At the r2SCAN level, TlZn4Sb3O12 (space group No. 146) shows an effective hole mass parallel to the ab plane of 3.4 m_e and a hole mass parallel to the c-axis of 2.2 m_e.
According to r2SCAN+rVV10, Sr2CaP2 (space group No. 36) (absolute temperature 600 K) has a phonon frequency at which cumulative κ_lat reaches 50% of the total of 38 cm-1 and a phonon frequency at which cumulative κ_lat reaches 90% of the total of 143 cm-1.
According to r2SCAN+U, Sr3YCo2O8 (space group Pm) has a DOS at EF of 0.056 per eV per atom.
According to r2SCAN, BaSrAg4 (space group No. 71) has a L* value of 83, a CIE a* of -3, a colour coordinate b* of 6 and a CIELAB chroma C* of 7.
At the r2SCAN + spin-orbit coupling level, holes in CdO (space group F-43m) (remark: The undoped crystal's own electrons and holes change the coefficient by 10 μV/K or more up to 10¹⁹ per cm³ at 300 K, up to 10²⁰ at 600 K and up to 10²⁰ at 900 K, and the second set's often at heavier doping and lower temperature too. Those values, of which some even have their sign reversed, hang on the gap, and on giving electrons and holes the same relaxation time. r2SCAN usually makes a gap too narrow. HSE06 gives these bands a gap of 0.97 eV) shows a 600 K Seebeck coefficient when doped to 1e+18 carriers per cubic centimeter of -74 μV K⁻¹, a 600 K Seebeck coefficient when doped to 1e+19 carriers per cubic centimeter of -28 μV K⁻¹, a 600 K Seebeck coefficient when doped to 1e+20 carriers per cubic centimeter of 264 μV K⁻¹ and a 600 K Seebeck coefficient when doped to 1e+21 carriers per cubic centimeter of 180 μV K⁻¹.
At the PET-OMat-S (machine-learned potential) level, MoFe2Al (space group Fm-3m) (remark: not the ground state) shows a V/N of 12.5 Å3/atom.
According to r2SCAN+rVV10, I4/mmm TiGa3(001) on Fm-3m LaMg3(100) has a separation work of 2.17 J m⁻², a shortest interatomic distance across the interface of 3.02 Å and a work function difference (TiGa3 minus LaMg3) of 1.38 eV.
At the r2SCAN+U level, Mg2NiO3 (space group No. 71) shows a magnetic moment of 0.00 μ_B/atom.
According to r2SCAN + spin-orbit coupling, Sr2BiFeO6 (space group No. 14) has a μ_orb of Fe (spins ∥ b) of 0.013 μ_B.
According to r2SCAN, HfZr3C2 (space group No. 166) has a V/N of 17.2 Å3/atom.
According to r2SCAN, Pt5Zn6 (space group No. 71) has a hyperbolic bandwidth of 0.00 eV and a mean ε2 over 800–2500 nm (interband only, no Drude term) of 36.
At the r2SCAN level, the (113) facet of WMn5Al2 (space group No. 123) shows a work function Φ of 4.29 eV.
At the r2SCAN+U level, MgZnCoF6 (space group No. 163) shows a shear modulus of 45.3 GPa, an elastic modulus (E) of 119 GPa, a Poisson's ratio ν of 0.31, a mass density of 4.35 g/cc, a bulk modulus −V(∂P/∂V) of 103 GPa and an A^U of 0.48.
At the HSE06 level, the (11-20) facet of V3AsTe3 (space group No. 176) (terminated by half a layer of As, with V beneath, from the bulk band edges) shows an E_vac − E_VBM of 5.01 eV.
According to r2SCAN, AgCu4F8 (space group C2/m) has a mass density of 4.45 g/cc.
According to r2SCAN, LaGaSnGe (space group No. 47) has a hyperbolic bandwidth of 0.00 eV and a mean ε2 over 800–2500 nm (interband only, no Drude term) of 55.
At the HISS level, Ti3NbN (space group No. 221) shows an electronic density of states near the Fermi level (within about 0.4 eV) of 0.419 states/eV per atom.
According to r2SCAN-L, FeMn (space group No. 221) has an electronic density of states near the Fermi level (within about 0.2 eV) of 1.005 states/eV per atom, a Fermi-surface average of vF of 3.414 10⁵ m/s, a near-EF spin polarization of 76.10 % and a largest atomic spin magnetic moment of 2.361 μ_B.
According to r2SCAN+rVV10, Y3Ge5 (001) deposited on InGaAs2 (112) [zincblende (110)] has a shortest interatomic distance across the interface of 2.46 Å and a dipole-induced potential shift at the interface of -0.223 eV.
At the r2SCAN level, KCuPd2F8 (space group No. 2) shows a ΔHf of -1.77 eV/atom.
According to r2SCAN+rVV10, SrCaAs2 (space group P-62m) (at 300 K) has a median free path ℓ of the phonons that carry heat of 42 nm, a median speed of heat-carrying phonons of 2.5 km s⁻¹ and a thermal-conductivity-weighted median phonon lifetime of 15 ps.
According to r2SCAN, calcite-type ScBO3 (space group R-3c) has a phonon free energy Fph(50 K) of 100 meV/atom, a phonon free energy Fph(100 K) of 99 meV/atom, a phonon free energy Fph(200 K) of 94 meV/atom, a phonon free energy Fph(298 K) of 83 meV/atom, a phonon free energy Fph(600 K) of 19 meV/atom and a phonon free energy Fph(1000 K) of -116 meV/atom.
According to HSE06, the point defect N_i in Ca6GaN5 (space group No. 193) has a trap level Et − Ev (+2/+1) of 0.20 eV, a trap depth Ec − Et (+2/+1) of 1.43 eV, a trap level Et − Ev (+1/0) of 1.59 eV and a trap depth Ec − Et (+1/0) of 0.04 eV.
At the r2SCAN level, a dilute Cu solute in HfTi2Mo3C6 (space group P63/mcm) shows a solution energy of Cu of 3.31 eV, an enthalpy of solution of Cu at saturation of 3.31 eV, a Cu impurity relaxation volume Ω_rel of -4.5 Å³ and a solution enthalpy difference (at saturation minus from the element) of 0.00 eV.